Crystal, Space group, Case, Method, Remark, Result
Cs2NaAl3F12, R-3m, "(0001) surface plane, top layer a half layer of Na, then Cs", r2SCAN, -, "surface relaxation Δz of the outer Na atoms (relative to the slab center, outward positive) -0.49 Å"
SrMgPdSn2, I-4m2, -, r2SCAN, -, formation energy per atom -0.60 eV per atom
Ti2VO5, C2/c, -, HSE06, -, net magnetization 0.00 μB per atom
Tl3In3VBr8, R-3m, -, HSE06, -, calculated E_gap 2.09 eV
HfZrTaS6, Cm, "free-standing 2D crystal, 1 layer", HSE06+D3(BJ), doubtful: it includes the strain energy of another functional's geometry, formation energy per atom -1.46 eV per atom
Ni3Si0.5Ge0.5, Pm-3m, randomly mixed alloy, r2SCAN, -, atomic volume 10.7 Å³ per atom
Li2Fe2SiO6, C222, -, r2SCAN+U, -, effective mass of holes in the b direction 2.2 m_0; hole mass along the a-axis 4.2 m_0; hole effective mass along c 5.2 m_0
SrAg2As2, I4/mmm, -, r2SCAN, -, modulus of elasticity in shear 15.6 GPa; Young modulus 43.3 GPa; Poisson's ratio (μ) 0.39; theoretical density 6.77 g cm⁻³; hydrostatic bulk modulus 66.2 GPa; universal anisotropy index A^U 2.1